Simulation summary

Formula & Space group & Functional & Isochoric heat capacity (50 K) [J/(mol K)] & Isochoric heat capacity (100 K) [J/(mol K)] & Isochoric heat capacity (200 K) [J/(mol K)] & Isochoric heat capacity (298 K) [J/(mol K)] & Isochoric heat capacity (600 K) [J/(mol K)] & Isochoric heat capacity (1000 K) [J/(mol K)] & observed \\
\hline
ordered TlTe$_{0.5}$S$_{1.5}$ & Pnma & r2SCAN+rVV10 & 38.1 & 55.5 & 67.8 & 71.4 & 73.8 & 74.4 & - \\
C$_{6}$H$_{8}$BKN$_{4}$ & Cmc2$_{1}$ & r2SCAN+rVV10 & 50 & 90 & 136 & 186 & 316 & 396 & - \\
Li7VN4 & P42/nmc & r²SCAN & 8 & 46 & 142 & 203 & 269 & 288 & - \\
ZnNi$_{4}$O$_{8}$ & R$\bar{3}$m & r2SCAN+U & 21 & 65 & 162 & 226 & 294 & 313 & - \\
neodymium aluminum oxide perovskite (NdAlO3) & R$\bar{3}$c & r²SCAN & 12.5 & 33.0 & 70.0 & 91.5 & 114.5 & 121.0 & - \\
Ca$_{3}$AlN$_{3}$ & Cmce & r²SCAN & 16.8 & 55.3 & 111.3 & 137.9 & 163.8 & 170.8 & - \\
B-type dieuropium trioxide (Eu2O3) & - & r²SCAN & 23.5 & 54.0 & 91.5 & 107.0 & 120.0 & 123.0 & heat capacity = 122.2 J/(mol K) (monoclinic, 298 K) \\
Y$_{2}$Te$_{5}$O$_{13}$ & P$\bar{1}$ & r2SCAN+rVV10 & 82 & 192 & 324 & 392 & 464 & 486 & - \\